DFT results

crystal  space group  system  method  remark  result
Co$_2$Mg$_3$La$_3$  #12  -  DFT-r2SCAN  -  plasma frequency 2.02 eV; rms Fermi velocity 2.43 ×10⁵ m/s; resistivity times mean free path 32.1 ×10⁻¹⁶ Ω m²; lowest plasma frequency 1.54 eV; highest plasma frequency 2.37 eV; resistivity times mean free path along best axis 25.1 ×10⁻¹⁶ Ω m²
Pt$_5$KGe$_2$  #71  -  DFT-r2SCAN  -  field gradient Vzz (K) 1.16 ×10²¹ V/m²; field gradient's asymmetry (K) 0.72; quadrupole coupling size (K) 1.69 MHz; highest NQR line (K) 0.915 MHz; field gradient Vzz (Ge) 9.46 ×10²¹ V/m²; field gradient's asymmetry (Ge) 0.45
Ga$_2$Te$_3$ (gallium sesquitelluride)  #9  -  r²SCAN+rVV10  -  bulk modulus 31 GPa
Ca$_7$SBr$_{12}$  #148  -  r²SCAN+rVV10  -  distance to the next valence band 0.00 eV
kesterite CZGeS  -  Zn-on-Ge antisite defect ($\mathrm{Zn_{Ge}}$), under the most favorable growth conditions for the defect  r²SCAN with HSE06 band edges  -  formation energy with Fermi level in mid gap 1.11 eV
FeSi$_2$ (iron disilicide)  #136  at the lattice parameters of FeGe$_2$  DFT-HSE06  without LO-TO splitting  top optical phonon 437 cm-1
AuAgPt$_2$Mg$_4$  #166  -  DFT-r2SCAN  -  absorption of a small sphere in water (400 to 700 nm) 19 μm²/μm³; absorption of a small sphere in water (700 to 1350 nm) 2.4 μm²/μm³
film of Al(100) on ZrB$_{12}$(100), lattice match 2  -  -  r²SCAN+rVV10  -  work of separation 2.69 J/m²; shortest distance across 2.10 Å; contact potential -0.352 eV
CaGeF$_6$  #166  -  DFT-PBEsol  -  energy of formation -2.99 eV/atom
chalcopyrite ZnGeSb$_2$  #122  valence-band holes  r²SCAN+SOC  The undoped crystal's own electrons and holes change the coefficient by 10 μV/K or more up to 10¹⁸ per cm³ at 300 K, up to 10¹⁹ at 600 K and up to 10²⁰ at 900 K, and the second set's often at heavier doping and lower temperature too. Those values, of which some even have their sign reversed, hang on the gap, and on giving electrons and holes the same relaxation time. r2SCAN usually makes a gap too narrow. HSE06 gives these bands a gap of 0.47 eV  highest power factor over relaxation time (with a coefficient of at least 100 microvolt per K, 300 K) 3.7 ×10¹⁰ W/(m K² s); highest power factor over relaxation time (with a coefficient of at least 100 microvolt per K, 600 K) 13 ×10¹⁰ W/(m K² s); highest power factor over relaxation time (with a coefficient of at least 100 microvolt per K, 900 K) 33 ×10¹⁰ W/(m K² s)
Nb2PtAl3  P63/mmc  -  DFT-r2SCAN  -  colour CIELAB (L*) 77; colour CIELAB (a*) 0.00; colour CIELAB (b*) -1; colour CIELAB (C*) 1
YAg$_2$RbCl$_6$  #148  -  DFT-PBEsol  without LO-TO splitting  top optical phonon 251 cm-1
AlCdCuTe$_3$  #8  F incorporated on the Te sublattice ($\mathrm{F_{Te}}$), site 2a: 0.83 0 0.61  r²SCAN+rVV10 with HSE06 band edges  -  transition level above valence band (+1/-1) 0.64 eV; transition level below conduction band (+1/-1) 0.87 eV
Rb$_3$FeP$_2$O$_8$  #12  -  r²SCAN+U  -  field gradient Vzz (Fe) 2.69 ×10²¹ V/m²; field gradient's asymmetry (Fe) 0.59; field gradient Vzz (P) -1.99 ×10²¹ V/m²; field gradient's asymmetry (P) 0.03
Ce$_5$Li$_5$Si$_4$N$_{12}$  #117  -  DFT-r2SCAN  -  energy above hull 11 meV/atom; cohesive energy 5.37 eV/atom; density 5.08 g/cm³
MgAg$_6$Br$_8$  #225  -  r²SCAN+rVV10  -  electrons per atom (filled shells, Ag 4d) 9.9; band centre from the valence band top (filled shells, Ag 4d) -2.66 eV; electrons per atom (filled shells, Br 4p) 5.6; band centre from the valence band top (filled shells, Br 4p) -3.18 eV
Sr$_3$Ga$_3$Ge$_2$NbO$_{14}$  #150  -  DFT-r2SCAN  -  rms displacement at 298 K (Sr, c) 0.085 Å; rms displacement at 298 K (Sr, perpendicular to c) 0.089 Å; rms displacement at 298 K (Ga, c) 0.072 Å; rms displacement at 298 K (Ga, perpendicular to c) 0.078 Å; rms displacement at 298 K (Ge, c) 0.072 Å; rms displacement at 298 K (Ge, perpendicular to c) 0.076 Å
PbLi$_2$Se$_2$  #164  -  DFT-PBEsol  -  volume 22.3 Å³/atom
Tl$_5$Te$_2$Br  #140  neutral Tl-on-Te antisite defect ($\mathrm{Tl_{Te}}$), 32-atom supercell, referenced to the pure elements  r²SCAN+rVV10+SOC  doubtful: it includes the strain energy of another functional's geometry  defect formation energy 2.27 eV
BCN:H glass (67 at.% B, 15 at.% C, 12 at.% N and 6 at.% H, ρ = 1.800 g/cm³)  -  -  r²SCAN+rVV10  a learned potential made the glass  Young's modulus 167.432 GPa; mean coordination 4.269; mean bond length 1.675 Å; formation energy 0.041 eV/atom; pressure -4.191 GPa
Sn$_2$SrTe$_3$  #164  -  DFT-PBEsol  -  volume 33.0 Å³/atom
w-aluminium nitride  -  vanadium incorporated on the Al sublattice, 1 out of 36  DFT-r2SCAN  -  lattice constant a 3.114 Å; lattice constant c 4.981 Å; mean distance from the doped site to its 4 nearest neighbours 1.976 Å; change in volume per atom 0.473 %
Mo$_3$S$_3$SeTe$_2$  #8  -  HSE12s  -  calculated band gap 1.13 eV
ZrNa$_2$I$_6$  #148  -  r²SCAN shifted to the HSE06 gap+SOC  -  refractive index at 589 nm (across c) 2.39; refractive index at 589 nm (along c) 2.45